compound; space group; functional; result
C22H18N4O6S2; P21/c; r²SCAN+D3(BJ); volume of the conventional unit cell (Z = 2) 1008 Å³
AgLaPbSeTe2; Cmcm; HISS+SOC; "unit cell volume 722.4 Å³; number of atoms in the cell 24"
ZnCuIrLa; R3m; HSE06 hybrid DFT; cell volume (hexagonal axes, Z = 3) 240.8 Å³
Zn5Er; P6/mmm; SevenNet-l3i5 (machine-learned potential); unit-cell volume (6 atoms) 102.2 Å³